Computed values

Zr2Co2Ni (space group C2/c) by r2SCAN => electronic density of states at the Fermi level N(EF) 0.84 per eV per atom
SrPb₂CrCl₈ (space group P2/m, #10) by r2SCAN+U+rVV10 => n(Pb 6s) per atom summed over filled states 2.0, centre of gravity of the occupied Pb 6s states with respect to the top of the valence band -7.30 eV, n(Pb 6p) per atom summed over filled states 1.2, n(Cr 3d) per atom summed over filled states 4.5, centre of gravity of the occupied Cr 3d states with respect to the top of the valence band -1.96 eV, n(Cl 3p) per atom summed over filled states 5.6
Na2Ca2Ta3O10 (space group I4/mmm) by r2SCAN => electronic density of states at the Fermi level N(EF) 0.086 per eV per atom
CaZnSe₂ (space group R3̄m, #166) by SG4 => θD from the mean sound velocity 270.9 K